First-principles data

HfN4Ti3 in #187 was studied in GGA-PBEsol, where its unit cell volume (8 atoms) equals 78.79 Å³.
Within GGA-PBEsol, Cu2V3 in #139 is found to have a unit cell volume of 123.3 Å³ and a number of atoms in the cell of 10.
Within r²SCAN+rVV10, As3NaRbRu3 in #99 is found to have a unit cell volume of 338.2 Å³, a number of atoms in the cell of 16 and a volume per atom of 21.14 Å³.
Within r²SCAN, Ca2Ir2SnZn3 in #8 is found to have a unit cell volume of 320.3 Å³, a number of formula units Z of 2 and a volume per atom of 20.02 Å³.
CsH2Po2Rb in #38 was studied in GGA-PBEsol, where its unit cell volume equals 410.0 Å³ and its number of formula units Z equals 2.
Within SevenNet-l3i5 (machine-learned potential), Ga2HfIr4Zr in #65 is found to have a unit cell volume of 254.6 Å³, a number of formula units Z of 2 and a volume per atom of 15.91 Å³.
Within BLYP, CuN2SnTl in #115 is found to have a unit cell volume (5 atoms) of 102.3 Å³ and a volume per atom of 20.46 Å³.
ScMnSi2 in Pbam was studied in r²SCAN, where its unit cell volume (Z = 12) equals 712.8 Å³.
Within r²SCAN, Ag8Cu in C2/m is found to have a unit cell volume (Z = 2) of 300.5 Å³.
Within r²SCAN, AlBeRh in #189 is found to have a unit cell volume of 111.1 Å³, a number of formula units Z of 3 and a volume per atom of 12.35 Å³.
RbSbSe3 in #2 was studied in optB86b-vdW, where its unit cell volume (10 atoms) equals 314.7 Å³ and its volume per atom equals 31.47 Å³.
Within LDA, AlInLa2O6 in #148 is found to have a unit cell volume (hexagonal axes) of 359.5 Å³, a number of atoms in the cell of 30 and a volume per atom of 11.98 Å³.
Within r²SCAN+U, Cl3TiTl in #2 is found to have a unit cell volume of 266.1 Å³, a number of formula units Z of 2 and a volume per atom of 26.61 Å³.
Si3Tc5 in #193 was studied in r²SCAN, where its unit cell volume equals 214.2 Å³, its number of formula units Z equals 2 and its volume per atom equals 13.39 Å³.
Al4Cu3Pt in #229 was studied in EAM (force field), where its unit cell volume equals 217.5 Å³ and its number of formula units Z equals 2.
BiHoOZn in #129 was studied in r²SCAN, where its unit cell volume equals 160.4 Å³ and its number of atoms in the cell equals 8.